Calculated properties

Formula & Symmetry & Functional & Result \\
\hline
rhombohedral Cd$_2$In$_3$ScO$_8$ & R-3m & MACE-MPA-0 (machine-learned potential) & volume of the conventional unit cell (hexagonal axes) 597.0 Å³; number of atoms in the cell 42 \\
β′-MoO$_3$ & P2$_1$/c & PBEsol & unit cell volume (32 atoms) 434.7 Å³; volume per atom 13.58 Å³ \\
orthorhombic Be$_2$GeSiAs$_4$ & Ama2 & HSE06 & unit cell volume 615.8 Å³; number of formula units Z 4 \\
Li3Ni3MnO8 & C2/m & r²SCAN & cell volume 267.3 Å³; number of formula units Z 2 \\
SmCrTeO6 & P-31c & PBE+U & volume of the unit cell (Z = 2) 237.2 Å³ \\
Co3PdSi4 & R3 & r²SCAN & unit cell volume (hexagonal axes, Z = 3) 272.9 Å³ \\
Sc2CHF & P3m1 & r²SCAN & conventional cell volume 57.45 Å³; number of formula units Z 1 \\
tetragonal Ir$_2$RhPt & I4/mmm & SevenNet-l3i5 (machine-learned potential) & cell volume V (8 atoms) 118.1 Å³ \\
Ga4Te3SSe2 & P1 & MACE-MPA-0 (machine-learned potential) & cell volume V 293.9 Å³; number of atoms in the cell 10 \\
BaGa2SeSTe2 & Ama2 & PET-MAD-S 1.6 (machine-learned potential) & volume of the conventional unit cell (28 atoms) 898.4 Å³ \\
CdPb4Se3Te2 & Cm & MACE-MPA-0 (machine-learned potential) & volume of the unit cell (Z = 2) 617.9 Å³ \\
rhombohedral Sb$_2$Se$_3$ & - & rev-vdW-DF2 & unit cell volume (hexagonal axes, Z = 3) 406.6 Å³ \\
trigonal PtSiCSn & P3m1 & rev-vdW-DF2 & unit cell volume 130.1 Å³; number of atoms in the cell 8; volume per atom 16.26 Å³ \\
Zr3Ga & I-4 & r²SCAN & conventional cell volume (32 atoms) 685.4 Å³ \\
HfPt6Ga & P4/mmm & HSE06 & unit cell volume (Z = 1) 123.6 Å³ \\
cubic LiMg$_2$Tl & Fm-3m & PBE & conventional cell volume (Z = 4) 344.2 Å³ \\
Ti3LiAl2 & Cmmm & HSE06 & unit cell volume (12 atoms) 192.2 Å³ \\
Ta5Nb3AlGaGe2 & P1 & HSE06 & cell volume 202.0 Å³; number of formula units Z 1 \\
rhombohedral SnGe$_3$ & R-3m & HSE12 & unit cell volume (hexagonal axes) 615.8 Å³; number of formula units Z 6; volume per atom 25.66 Å³ \\
monoclinic K$_2$Cu$_2$PuSe$_4$ & C2/m & r2SCAN+rVV10 & volume of the unit cell 440.1 Å³; number of formula units Z 2 \\
Zn2SnO4 & P4122 & HSEsol & cell volume V 316.4 Å³; number of atoms in the cell 28 \\
rhombohedral GaAl$_3$O$_6$ & R-3 & r2SCAN+D3(BJ) & cell volume V (hexagonal axes) 275.2 Å³; number of atoms in the cell 30 \\
TlHf9TaO21 & P-1 & r²SCAN & cell volume V 777.0 Å³; number of atoms in the cell 64 \\
triclinic LiVO(PO$_4$) & P1 & r2SCAN+U & volume of the unit cell 169.1 Å³; number of atoms in the cell 16 \\
B2 WMo & - & r²SCAN & unit cell volume 31.64 Å³; number of atoms in the cell 2 \\
trigonal ErYCl$_6$ & P-3 & r²SCAN & unit cell volume (Z = 2) 390.7 Å³ \\
monoclinic SrCa$_2$GeS$_4$ & Cm & r²SCAN & cell volume 390.9 Å³; number of formula units Z 2; volume per atom 24.43 Å³ \\
hexagonal WMo$_2$N$_3$ & P-6m2 & PBEsol & cell volume V (6 atoms) 59.97 Å³; volume per atom 9.995 Å³ \\
Pd4Ni4Si3Ge & I4mm & HISS & cell volume V (24 atoms) 300.5 Å³; volume per atom 12.52 Å³ \\
cubic YCu & Pm-3m & LDA & cell volume (2 atoms) 38.42 Å³; volume per atom 19.21 Å³ \\
Pd3Ge & Pnma & r²SCAN & volume of the conventional unit cell 242.4 Å³; number of formula units Z 4 \\
orthorhombic TiTaPtAl$_5$ & Pmm2 & AM05 & unit cell volume 123.2 Å³; number of atoms in the cell 8 \\